Computed values

Task: estimate the LDA result for rammelsbergite (NiAs2) (space group Pnnm).
Answer: unit cell volume 93.52 Å³ and number of formula units Z 2